First-principles data

| crystal | space group | method | remark | result |
|---|---|---|---|---|
| trigonal FeGa2O4 | P-3m1 | rVV10 | another spin order may be lower | net magnetic moment 4.22 μB per formula unit |
| orthorhombic CuCdPtO4 | Imma | r2SCAN+U | - | net moment 0.00 μB/formula unit |
| hexagonal CaB3C3 | P-62m | DFT (PBEsol) | - | magnetic moment 0.00 μB per formula unit |
| cubic V6NiGa | Pm-3 | r2SCAN+rVV10 | - | total spin moment 2.79 μB/formula unit |
| tetragonal NaLaVO4 | P4/nmm | DFT (PBEsol) | not the ground state | magnetic moment per formula unit 0.72 μB |
| BSe | R3m | r2SCAN+D4 | - | total magnetic moment per formula unit 0.00 μB |
| RhTiS3 | P3 | r2SCAN+rVV10 | the magnetic order is undecided | total spin moment 0.09 μB per formula unit |
| trigonal Hf3V2Se9Te | P3m1 | hybrid DFT (HSE06) | another spin order may be lower | magnetic moment 2.52 μB/formula unit |